1. Cs4Cu3Cd5Sb15 (space group R3): r2SCAN+rVV10 unit cell volume (hexagonal axes) 5101 Å³, number of atoms in the cell 162
2. HfTiNbSn (space group P4mm): LDA unit cell volume 73.95 Å³, number of formula units Z 1, volume per atom 18.49 Å³
3. BaZnSe2 (space group P3m1): PBEsol+D3 unit cell volume 123.9 Å³, number of formula units Z 1, volume per atom 30.98 Å³
4. In3N2As (space group I4/mmm): AM05 unit cell volume 195.2 Å³, number of formula units Z 2
5. TiIn3N4 (space group Pm-3m): SevenNet-l3i5 (machine-learned potential) unit cell volume (8 atoms) 96.75 Å³, volume per atom 12.09 Å³
6. CoBSe3 (space group C2/m): r2SCAN+rVV10 unit cell volume (20 atoms) 328.6 Å³
7. FePt6In (space group P4/mmm): LDA unit cell volume 118.1 Å³, number of atoms in the cell 8
8. Rb2WF8 (space group Imm2): r2SCAN unit cell volume 359.9 Å³, number of atoms in the cell 22